First-principles data

Formula & Symmetry & System & measured & Method & Result \\
\hline
Fe5B2 & Cmmm & - & - & r²SCAN & permittivity at 633 nm (ε1) 1.7; permittivity at 633 nm (ε2) 25 \\
Ta3B4(121) & #71 & - & - & r²SCAN & surface energy 2.8 J/m² \\
diyttrium tritelluride & #166 & interstitial hydrogen & - & r2SCAN+rVV10 with HSE06 band edges & transition level above valence band (+1/-1) 0.73 eV; transition level below conduction band (+1/-1) 0.78 eV \\
Ca3Zn6Sn5 & #59 & - & - & r²SCAN & electrons per atom (filled shells, Zn 3d) 10; band centre from the Fermi level (filled shells, Zn 3d) -7.77 eV; electrons per atom (filled shells, Sn 5s) 1.7; band centre from the Fermi level (filled shells, Sn 5s) -7.53 eV; electrons per atom (filled shells, Sn 5p) 3.8; band centre from the Fermi level (filled shells, Sn 5p) -2.69 eV \\
Ba3Sc2TeO9 & #186 & - & - & r²SCAN & rms displacement along one axis at 298 K (Ba) 0.090 Å; rms displacement along one axis at 298 K (Sc) 0.065 Å; rms displacement along one axis at 298 K (Te) 0.059 Å; rms displacement along one axis at 298 K (O) 0.101 Å \\
NiAs-type CrTe & P63/mmc & - & bulk modulus = 45.2 GPa & r²SCAN & log moment slope with log volume 0.27; hydrostatic bulk modulus 65.2 GPa \\
ordered Ba0.5Ca0.5As & #187 & - & - & HSE06+SOC & undoped conductivity over relaxation time (300 K) 0.00030 ×10¹⁸ per Ω m s; undoped conductivity over relaxation time (600 K) 0.058 ×10¹⁸ per Ω m s; undoped conductivity over relaxation time (900 K) 0.45 ×10¹⁸ per Ω m s \\
La3Ni2RhSn3 & #189 & - & - & r²SCAN & permittivity at 633 nm (ε1) 8.1; permittivity at 633 nm (ε2) 26 \\
Y2RuRh & #123 & - & - & r²SCAN & field gradient Vzz (Y) 0.70 ×10²¹ V/m²; field gradient's asymmetry (Y) 0.17; field gradient Vzz (Ru) -2.04 ×10²¹ V/m²; field gradient's asymmetry (Ru) 0.00; quadrupole coupling size (Ru) 22.6 MHz; highest NQR line (Ru) 6.79 MHz \\
carbon dioxide & #60 & at a pressure of 3 GPa & - & r2SCAN0 & theoretical band gap 9.6 eV \\
InBiO2 & #194 & ε_biax = -2.4% in the (11-20) plane & - & r²SCAN & lowest optical phonon at the zone centre (negative if imaginary) 30.51 cm⁻¹ \\
CsTi2Cl7(10-1) & #11 & Cl termination above 2 Cl & - & r2SCAN+U+rVV10 & filled surface states above valence top 0.11 eV; tensile surface stress averaged over directions 0.1 N/m \\
LaZn2Si2 & #139 & - & - & r²SCAN & states at the Fermi level 0.35 per eV per atom \\
NaLa(CO3)2 & Pmc21 & at 300 K & - & r²SCAN & frequency below which heat is carried in 100 nm grains (50%) 60 cm-1; frequency below which heat is carried in 100 nm grains (90%) 179 cm-1 \\
Fr2SiS3 & C2/m & - & - & HSE & theoretical band gap 4.0 eV \\
Sc3AlO6 & #148 & - & - & r²SCAN & Fröhlich coupling α of the electrons 3.86; binding of the electrons' large polaron 365.5 meV; Fröhlich coupling α of the holes 3.63; binding of the holes' large polaron 342.3 meV; electronic permittivity behind the polarons 4.01 \\